DFT results

We ran MPB, on r²SCAN with the gap of G0W0@r²SCAN on LuScAl2O6 (space group No. 26) (gap: G0W0) and found that its min. wavelength for anomalous dispersion (negative β2) in a waveguide is 479 nm.